Computed values

| Compound | Space group | System | measured | Method | Result |
|---|---|---|---|---|---|
| BaCu2Se2 | Pnma | - | - | r2SCAN meta-GGA | E_hull 1 meV atom⁻¹; cohesive energy (E_coh) 4.03 eV/atom; crystal density 6.47 g cm⁻³ |
| Rh6CuZn | C2/m | - | - | r2SCAN meta-GGA | principal component of the electric field gradient at the copper site 0.56 ×10²¹ V/m²; η of the EFG at Cu 0.55; magnitude of the Cu quadrupole coupling constant 2.99 MHz; max. NQR freq. (Cu) 1.57 MHz; principal component of the electric field gradient at the zinc site 0.45 ×10²¹ V/m²; η of the EFG at Zn 0.29 |
| K2U2PuSe6 | C2/m | - | - | r2SCAN+rVV10 | average volume per atom 32.4 A^3/atom |
| Sr2MgAg3Al4 | P-4m2 | - | - | DFT (PBEsol) | density of states within about 0.4 eV of the Fermi energy 0.532 states/eV per atom |
| YVF7 | P21/c | - | - | r2SCAN+U | elastic constant C11 96.0 GPa; elastic constant C12 27.1 GPa; elastic constant C13 42.9 GPa; elastic constant C22 81.8 GPa; elastic constant C23 41.4 GPa; elastic constant C33 96.6 GPa |
| tetragonal rutile SnO2 | - | - | band gap = 3.59 eV (rutile, direct forbidden) | HSE06 hybrid DFT | computed bandgap 2.92 eV |
| Sr6PN2F3 | C2/m | - | - | r2SCAN meta-GGA | elastic constant C46 -15.2 GPa |
| RbBaYSe3 | C2/m | - | - | r2SCAN meta-GGA | ΔE_f -2.10 eV/atom |
| Sc8As3Se4S | R-3m | - | - | r2SCAN meta-GGA | interband contribution to ε_2 at 0.5 eV 8.9; interband contribution to ε_2 at 0.75 eV 13; interband contribution to ε_2 at 1 eV 9.4; interband contribution to ε_2 at 1.25 eV 4.7; interband contribution to ε_2 at 1.5 eV 3.2; interband contribution to ε_2 at 2 eV 3.8 |
| FeP2 (001) [Pnnm]/Si3N4 (10-10) [P31c] interface | - | - | - | r2SCAN+rVV10 with HSE06 band edges | valence band offset ΔE_v (positive if lower in Si3N4) 1.62 eV; conduction band offset ΔE_c (positive if lower in Si3N4) -2.91 eV |
| BaPd2Cd | Pmmn | cell parameters taken from BaPd2Ga | - | HSE06 hybrid DFT | density of states within about 0.2 eV of the Fermi energy 0.252 states/eV per atom |
| LaRh | P63/mmc | - | - | r2SCAN meta-GGA | bulk modulus B 85 GPa |
| BaIrBi3 | Pmn21 | - | - | r2SCAN+rVV10 | real relative permittivity (n² − k²) at 633 nm 4.5; ε″(633 nm) 19 |
| Li2ZrTeO6 | R3 | holes | - | r2SCAN with spin–orbit coupling | peak relaxation-time-normalized power factor at 300 K 25 ×10¹⁰ W/(m K² s); peak relaxation-time-normalized power factor at 600 K 35 ×10¹⁰ W/(m K² s); peak relaxation-time-normalized power factor at 900 K 37 ×10¹⁰ W/(m K² s) |
| η-W4Co2C | - | - | - | r2SCAN meta-GGA | mean Bader atomic volume of tungsten 14.3 Å3; mean Bader atomic volume of cobalt 11.2 Å3; mean Bader atomic volume of carbon 9.4 Å3 |
| HfMn6Ge6 | P6/mmm | - | - | r2SCAN meta-GGA | principal component of the electric field gradient at the hafnium site -3.93 ×10²¹ V/m²; η of the EFG at Hf 0.00; magnitude of the Hf quadrupole coupling constant 320 MHz; max. NQR freq. (Hf) 68.6 MHz; principal component of the electric field gradient at the manganese site -4.96 ×10²¹ V/m²; η of the EFG at Mn 0.36 |
| HfTa3V8 | P3m1 | - | - | r2SCAN meta-GGA | principal component of the electric field gradient at the hafnium site 3.65 ×10²¹ V/m²; η of the EFG at Hf 0.00; magnitude of the Hf quadrupole coupling constant 297 MHz; max. NQR freq. (Hf) 63.7 MHz |
| AgZn6In | Pmm2 | - | - | r2SCAN meta-GGA | principal component of the electric field gradient at the silver site 2.90 ×10²¹ V/m²; η of the EFG at Ag 0.73; principal component of the electric field gradient at the indium site 6.01 ×10²¹ V/m²; η of the EFG at In 0.12; magnitude of the In quadrupole coupling constant 112 MHz; max. NQR freq. (In) 18.7 MHz |
| ScMg3Ni4 | P4/mmm | - | - | r2SCAN meta-GGA | principal component of the electric field gradient at the scandium site 0.43 ×10²¹ V/m²; η of the EFG at Sc 0.00; magnitude of the Sc quadrupole coupling constant 2.27 MHz; max. NQR freq. (Sc) 0.486 MHz |
| In2GeS4 | C2/m | - | - | HSE06 hybrid DFT | optical permittivity ε_opt 9.39; n 3.06; optical anisotropy Δn 0.332; R (below E_g) 0.258; high-frequency polarizability α_∞ 27.5 Å³ per formula unit |
| perovskite CdVO3 | - | u: 8.0, double counting: following, kelvin: 600 | - | r2SCAN+DMFT at 600 K with U = 8 eV | relative DMFT spectral weight of the magnetic ions at the poorer gap edge (taken as 0 for no gap or a gap set by a wide band) 0.00 % |
| ScGaAl2O6 | C2/c | - | - | r2SCAN meta-GGA | elastic constant C46 22.0 GPa |
| CsRbBa2Hf2Ta2O12 | Pmma | - | - | r2SCAN meta-GGA | total magnetic moment per atom 0.00 Bohr magnetons per atom |
| Sr8Pd2In | C2/m | - | - | r2SCAN meta-GGA | intraband plasma frequency 2.11 eV; rms band velocity at the Fermi level 2.87 ×10⁵ m/s; resistivity–mean free path product (ρλ) 34.6 ×10⁻¹⁶ Ω m²; lowest plasma frequency ω_p 1.94 eV; ħω_p (max) 2.28 eV; ρλ along the most favorable axis 30.1 ×10⁻¹⁶ Ω m² |